## zincblende ZnS (space group F-43m, no. 216)
DFT-LDA results
volume of the unit cell (8 atoms): 147.9 Å³

## ScNi2 (space group Fd-3m)
MACE-MPA-0 (a learned potential that was trained on PBE), at its own relaxed structure and not DFT's results
volume of the unit cell: 327.6 Å³
number of formula units Z: 8
volume per atom: 13.65 Å³

## BaB2ZrS3O3 (space group P1, no. 1)
SCAN+rVV10 results
volume of the unit cell (Z = 1): 174.9 Å³

## Al3CoPt2 (space group P4/mmm, no. 123)
vdW-DF3-opt1 results
volume of the unit cell (Z = 1): 80.03 Å³

## Cu5Pd (space group Cmmm, no. 65)
HSE06 hybrid DFT results
volume of the unit cell (Z = 2): 150.2 Å³

## Al2PtTi (space group P3m1, no. 156)
r2SCAN meta-GGA results
volume of the unit cell: 62.62 Å³
number of formula units Z: 1

## InCsO2 (space group P63/mmc, no. 194)
MACE-MPA-0 (machine-learned potential) results
volume of the unit cell: 141.1 Å³
number of formula units Z: 2
volume per atom: 17.63 Å³

## Ge2Sc2STe4 (space group R3m, no. 160)
vdW-DF-C09 results
volume of the unit cell (hexagonal axes, 27 atoms): 732.5 Å³

## Zr2Si2TeSe (space group P4mm, no. 99)
r2SCAN meta-GGA results
volume of the unit cell: 126.4 Å³
number of atoms in the cell: 6
volume per atom: 21.06 Å³

## AlGaCu2O4 (space group P-3m1, no. 164)
PBE+D3(BJ) results
volume of the unit cell: 85.16 Å³
number of atoms in the cell: 8

## Al2ZnSiP4 (space group I-42m, no. 121)
r2SCAN meta-GGA results
volume of the unit cell (16 atoms): 316.0 Å³

## fluorite-type LuH2
MACE-MPA-0 (machine-learned potential) results
volume of the unit cell (12 atoms): 125.7 Å³
volume per atom: 10.47 Å³